{"formula": "PbAl3(BO3)4", "sg": "R32", "xc": "r2SCAN meta-GGA", "energy above hull [meV/atom]": 21, "cohesive energy [eV/atom]": 6.30, "states at Fermi level [per eV per atom]": 0.11, "unenhanced Sommerfeld coefficient [mJ/(mol K²)]": 5.2, "density [g/cm³]": 4.75, "formation energy with spin-orbit coupling [eV/atom]": -2.663}